First-principles data

DFT-r2SCAN run on LaSc(AsO4)2 in P-3m1 finished: elastic constant C11 = 182 GPa, elastic constant C12 = 101 GPa, elastic constant C13 = 60.1 GPa, elastic constant C33 = 167 GPa, elastic constant C44 = 40.4 GPa, elastic constant C14 = 19.3 GPa
r²SCAN+rVV10 with HSE06 band edges run on F-43m NiMnSb(110) on Pnma GdScO3(001) (remark: this method failed a lab check: a barrier's change between two metals on one substrate; 4f levels left out) finished: n-SBH = 3.50 eV, p-SBH = 2.78 eV